Computed values

At the DFT-PBEsol level, LiTiRhPb (space group F-43m) shows a lowest optical phonon at the zone centre (negative if imaginary) of 164.6 cm⁻¹, a mean electronic relative permittivity of 22.82, a mean lattice thermal conductivity at 300 K of 6.922 W/(m K), a mean lattice thermal conductivity at 300 K with a single isotope of each element of 6.963 W/(m K), a long-wavelength refractive index (mean over directions) of 4.777 and a birefringence (extraordinary less ordinary index) of 0.000.
According to DFT-r2SCAN, cubic pyrochlore calcium pyrotantalate (-4.5% uniaxial strain along [111]) has a lowest optical phonon at the zone centre (negative if imaginary) of 22.81 cm⁻¹, a mean electronic relative permittivity of 4.511, a long-wavelength refractive index (mean over directions) of 2.124 and a birefringence (extraordinary less ordinary index) of -0.028.
According to vdW-DF, KTlGeCl6 (space group F-43m, cubic) has a lowest optical phonon at the zone centre (negative if imaginary) of 24.47 cm⁻¹.
According to PET-OMAD-S (machine-learned potential), Cd4LaY (space group F-43m, cubic) (on the lattice of Mg4LaY) has a lowest optical phonon at the zone centre (negative if imaginary) of 46.43 cm⁻¹.
At the r2SCAN+rVV10 level, BaSrSn4As4 (space group P2/m, monoclinic) shows a lowest optical phonon at the zone centre (negative if imaginary) of 61.42 cm⁻¹.
At the DFT (LDA) level, CaZrP2 (space group R-3m, rhombohedral) shows a lowest optical phonon at the zone centre (negative if imaginary) of 163.8 cm⁻¹.
According to DFT-HSE06, A15 tungsten (+2.4% biaxial strain in the (110) plane, other dimensions held) has a lowest optical phonon at the zone centre (negative if imaginary) of 87.84 cm⁻¹.
At the SevenNet-l3i5 (machine-learned potential) level, scheelite calcium tungstate (-3% uniaxial strain along [001]) shows a lowest optical phonon at the zone centre (negative if imaginary) of 74.08 cm⁻¹.
At the DFT-HSE06 level, SrAg2PbGe (space group Imm2, orthorhombic) shows a lowest optical phonon at the zone centre (negative if imaginary) of 58.83 cm⁻¹.
According to DFT-r2SCAN, Ca3Cd2Cu2As4 (space group P-3m1, trigonal) has a lowest optical phonon at the zone centre (negative if imaginary) of 48.83 cm⁻¹.
At the DFT-PBEsol level, ScCo3B2 (space group P6/mmm, hexagonal) shows a lowest optical phonon at the zone centre (negative if imaginary) of 163.3 cm⁻¹.
According to rVV10, Ca2AsPS6 (space group R3) (+1% biaxial strain in the (0001) plane, other dimensions held) has a lowest optical phonon at the zone centre (negative if imaginary) of 41.18 cm⁻¹.
At the rev-vdW-DF2 level, CaZr2Ir2 (space group I4/mmm) shows a lowest optical phonon at the zone centre (negative if imaginary) of 95.47 cm⁻¹.
At the EAM (force field) level, ZrWFe2 (space group P4/mmm, tetragonal) shows a lowest optical phonon at the zone centre (negative if imaginary) of 128.9 cm⁻¹.
According to PET-OMat-S (machine-learned potential), Tl2SiCl6 (space group Fm-3m, cubic) has a lowest optical phonon at the zone centre (negative if imaginary) of 21.79 cm⁻¹.
According to DFT-PBEsol, Ga3AlAs2Sb2 (space group P3m1) (-3% biaxial strain in the (11-20) plane) has a lowest optical phonon at the zone centre (negative if imaginary) of 29.94 cm⁻¹.
According to DFT-PBEsol, MgZn4SeTe4 (space group R3m, rhombohedral) (at 1 GPa) has a lowest optical phonon at the zone centre (negative if imaginary) of 24.68 cm⁻¹.
According to DFT-PBEsol, GaAl2P2Sb (space group Imm2, orthorhombic) has a lowest optical phonon at the zone centre (negative if imaginary) of 67.06 cm⁻¹.
According to DFT-PBEsol, Ta6C (space group P-31m, trigonal) has a lowest optical phonon at the zone centre (negative if imaginary) of 34.66 cm⁻¹.
According to r2SCAN+D3(BJ)-ATM, zinc-blende AlP (space group F-43m) (+3% shear strain between [110] and [001]) has a lowest optical phonon at the zone centre (negative if imaginary) of 440.3 cm⁻¹, a mean electronic relative permittivity of 7.328 and a long-wavelength refractive index (mean over directions) of 2.707. As measured, unstrained AlP (sphalerite, F-43m) has an electronic permittivity of 7.5 (derived from refractive index measurements). As measured, unstrained AlP (zincblende, F-43m) has a refractive index of 3 (298 K).
At the DFT-r2SCAN level, SiC2N4 (space group Pn-3m, cubic) (at 1 GPa) shows a lowest optical phonon at the zone centre (negative if imaginary) of -98.82 cm⁻¹, a mean electronic relative permittivity of 2.476, a long-wavelength refractive index (mean over directions) of 1.573 and a birefringence (extraordinary less ordinary index) of 0.000.
At the SevenNet-l3i5 (machine-learned potential) level, Ca2SnGeS4 (space group P2/m, monoclinic) (on the lattice of Ca2SnGeSe4) shows a lowest optical phonon at the zone centre (negative if imaginary) of -105.2 cm⁻¹.
At the GFN1-xTB (tight binding) level, ordered In0.25Al0.75P (space group P3m1, trigonal) shows a lowest optical phonon at the zone centre (negative if imaginary) of 48.25 cm⁻¹.
At the DFT-HSE06 level, Sr4Au4As3P (space group Imm2, orthorhombic) (-0.5% biaxial strain in the (001) plane) shows a lowest optical phonon at the zone centre (negative if imaginary) of 25.30 cm⁻¹.
At the MACE-MPA-0 (machine-learned potential) level, HfV3C2N2 (space group P3m1, trigonal) shows a lowest optical phonon at the zone centre (negative if imaginary) of 43.20 cm⁻¹.
At the DFT-r2SCAN level, HfTi2Fe3Al6 (space group Imm2) (on the lattice of HfTi2Ru3Al6) shows a lowest optical phonon at the zone centre (negative if imaginary) of 88.84 cm⁻¹.
According to DFT-PBEsol, BiCuOS (space group P4/nmm) has a lowest optical phonon at the zone centre (negative if imaginary) of 52.86 cm⁻¹.
According to DFT-r2SCAN, InAl3N3As (space group Pm, monoclinic) has a lowest optical phonon at the zone centre (negative if imaginary) of 85.21 cm⁻¹.
At the DFT-HSE06 level, Rb2Ga2SiGe (space group P-6m2, hexagonal) (+1% biaxial strain in the (0001) plane) shows a lowest optical phonon at the zone centre (negative if imaginary) of 42.10 cm⁻¹.
According to DFT-r2SCAN, K3H2Cl (space group P-3m1, trigonal) has a lowest optical phonon at the zone centre (negative if imaginary) of 66.40 cm⁻¹, a mean electronic relative permittivity of 2.450, a long-wavelength refractive index (mean over directions) of 1.565 and a birefringence (extraordinary less ordinary index) of -0.001.
At the DFT-r2SCAN level, Ni2PdS4 (space group Cmmm) (at 6 GPa) shows a lowest optical phonon at the zone centre (negative if imaginary) of 102.3 cm⁻¹.
According to DFT-r2SCAN, YCuSSe (space group P3m1, trigonal) has a lowest optical phonon at the zone centre (negative if imaginary) of 83.03 cm⁻¹, a mean lattice thermal conductivity at 300 K of 3.502 W/(m K), a lattice thermal conductivity across the c axis at 300 K of 3.844 W/(m K), a lattice thermal conductivity along the c axis at 300 K of 2.820 W/(m K) and a mean lattice thermal conductivity at 300 K with a single isotope of each element of 3.517 W/(m K).